Computed values

Hf2NbS5Te (Cm), -1% [100] uniaxial strain
functional: r2SCAN+D3(BJ)
d_max from S to its first coordination shell: 2.543 Å
mean lateral strain ε_lat: 0.173 %

SiSSe (Ima2)
functional: HSE06+D3
d_max from S to its first coordination shell: 2.132 Å

Zn6SeSTe4 (I222)
functional: DFT-HSE06
d_max from S to its first coordination shell: 2.454 Å